Simulation summary

Li4GeO4 (Pc, no. 7) by r2SCAN meta-GGA => cell volume (Z = 2) 149.8 Å³
Ga2GeSe (P-4m2, no. 115) by r²SCAN+rVV10 => cell volume 93.88 Å³, number of atoms in the cell 4, volume per atom 23.47 Å³
LiInS2 (Pmmm, no. 47) by GGA-PBEsol => cell volume (Z = 1) 96.46 Å³
rocksalt LuN by r2SCAN meta-GGA => cell volume (8 atoms) 106.3 Å³
InI (Cmcm) by DFT-LDA => cell volume 269.0 Å³, number of atoms in the cell 8
chalcopyrite LiAlTe2 by r²SCAN+rVV10 => cell volume 474.4 Å³, number of atoms in the cell 16
Al3Ta3As8 (P-6, no. 174) by PET-OMat-S (machine-learned potential) => cell volume 357.7 Å³, number of atoms in the cell 14
Ca5(PO4)3F (P63/m, no. 176) by revPBE+D3 => cell volume (42 atoms) 527.1 Å³
InAl4SbP4 (Cm) by GGA-PBEsol => cell volume 457.9 Å³, number of atoms in the cell 20, volume per atom 22.89 Å³
Si3GeO8 (Pmm2, no. 25) by GGA-PBE => cell volume 203.0 Å³, number of formula units Z 2, volume per atom 8.460 Å³
CuS (Cmcm, no. 63) by DFT-LDA => cell volume (Z = 12) 378.3 Å³
Tl2CdTe2 (Ibam, no. 72) by r²SCAN+rVV10 => cell volume (20 atoms) 700.8 Å³
RbHgAlF6 (P312, no. 149) by HISS+SOC => cell volume 159.0 Å³, number of atoms in the cell 9
MgNi5AsP (C2/c) by GGA-PBEsol => cell volume (Z = 4) 400.4 Å³
MnIr3Si (P4/nmm) by GGA-PBE => cell volume 143.3 Å³, number of formula units Z 2
Hf2CN (I41/amd, no. 141) by GGA-PBEsol => cell volume (Z = 4) 188.4 Å³, volume per atom 11.77 Å³